DFT results

We ran PBE on YAlSi2O7 (space group #5) and found that its volume of the unit cell is 247.3 Å³ and its number of formula units Z is 2.

We ran r2SCAN on Y2RhGa (space group #225) and found that its volume of the unit cell is 342.7 Å³ and its number of atoms in the cell is 16.

When KNaCdTe2 (space group #119) is calculated with r2SCAN, the volume of the unit cell is 339.6 Å³ and the number of atoms in the cell is 10.

When KRbNa2S2 (space group #99) is calculated with SOGGA11, the volume of the unit cell (6 atoms) is 188.1 Å³ and the volume per atom is 31.35 Å³.

We ran PBEsol on AuCu5 (space group #59) and found that its volume of the unit cell (Z = 2) is 148.4 Å³.

We ran rigid-ion Morse (force field) on Sn3SiO8 (space group #148) and found that its volume of the unit cell (hexagonal axes) is 370.1 Å³, its number of atoms in the cell is 36 and its volume per atom is 10.28 Å³.

When V6WMn2 (space group #12) is calculated with r2SCAN, the volume of the unit cell (18 atoms) is 230.6 Å³.

We ran r2SCAN on Zr13Tc2 (space group #87) and found that its volume of the unit cell is 653.1 Å³, its number of atoms in the cell is 30 and its volume per atom is 21.77 Å³.

When Rh2GaAs (space group P21/c) is calculated with r2SCAN, the volume of the unit cell (16 atoms) is 245.3 Å³.

We ran PBEsol on CsGdZnTe3 (space group #63) and found that its volume of the unit cell (24 atoms) is 848.4 Å³ and its volume per atom is 35.35 Å³.

When Ni2PbBi (space group #38) is calculated with PBE, the volume of the unit cell is 150.9 Å³ and the number of atoms in the cell is 8.

When KYO2 (space group #166) is calculated with PET-OMat-S (machine-learned potential), the volume of the unit cell (hexagonal axes, 12 atoms) is 196.7 Å³.

We ran PBEsol on HfPtCd (space group #11) and found that its volume of the unit cell is 108.9 Å³ and its number of atoms in the cell is 6.

We ran r2SCAN+rVV10 on BaSr2La2YTe6 (space group #115) and found that its volume of the unit cell (24 atoms) is 841.7 Å³.

When Mg2BrCl3 (space group #6) is calculated with MACE-MPA-0+D3(BJ) (machine-learned potential), the volume of the unit cell is 140.1 Å³ and the number of formula units Z is 1.

We ran PBEsol on Ta2NbIn (space group #123) and found that its volume of the unit cell (4 atoms) is 73.54 Å³.

When Ba7SrPb6Ti2O24 (space group #8) is calculated with HSE06, the volume of the unit cell is 1181 Å³ and the number of formula units Z is 2.

We ran SevenNet-0 (machine-learned potential) on ZrTa3Sn2 (space group #42) and found that its volume of the unit cell is 498.6 Å³, its number of formula units Z is 4 and its volume per atom is 20.77 Å³.

When ilmenite-type lithium metaarsenate is calculated with PBEsol, the volume of the unit cell (hexagonal axes) is 288.0 Å³, the number of formula units Z is 6 and the volume per atom is 9.600 Å³.

We ran r2SCAN on W3Ru8Al (space group #160) and found that its volume of the unit cell (hexagonal axes) is 532.6 Å³ and its number of atoms in the cell is 36.

We ran HSE06 on Na2GeN2 (space group #72) and found that its volume of the unit cell (20 atoms) is 275.6 Å³.

When Ge2Sn (space group #44) is calculated with CHGNet 0.3.0 (machine-learned potential) (remark: doubtful: it relaxed to a cell whose proportions differ from the given one's by over 8%), the volume of the unit cell is 333.0 Å³ and the number of formula units Z is 4.

When NbGe3 (space group #123) is calculated with r2SCAN, the volume of the unit cell is 75.00 Å³, the number of atoms in the cell is 4 and the volume per atom is 18.75 Å³.

When thortveitite-type scandium pyrogermanate (space group #12) is calculated with r2SCAN+D3(BJ), the volume of the unit cell (Z = 2) is 272.2 Å³ and the volume per atom is 12.37 Å³.

When L10 FeNi (space group #123) is calculated with SevenNet-0 (machine-learned potential), the volume of the unit cell is 22.60 Å³ and the number of atoms in the cell is 2.

We ran r2SCAN on Ti4TaIn3 (space group #139) and found that its volume of the unit cell (Z = 2) is 294.4 Å³.

When KYTiO4 (space group #62) is calculated with r2SCAN, the volume of the unit cell is 438.2 Å³ and the number of atoms in the cell is 28.

We ran PBE on SnSiC2 (space group #115) and found that its volume of the unit cell (4 atoms) is 52.93 Å³ and its volume per atom is 13.23 Å³.

We ran r2SCAN+D4 on P8S19 (space group #146) and found that its volume of the unit cell (hexagonal axes, 81 atoms) is 2404 Å³.

We ran r2SCAN on LaAuGa (space group #44) and found that its volume of the unit cell is 278.6 Å³ and its number of formula units Z is 4.

When NiCuIn (space group #156) is calculated with SevenNet-0 (machine-learned potential), the volume of the unit cell (Z = 4) is 174.8 Å³ and the volume per atom is 14.57 Å³.

We ran HSE06+D3 on L12-ordered Mn3Ir and found that its volume of the unit cell is 57.52 Å³, its number of formula units Z is 1 and its volume per atom is 14.38 Å³.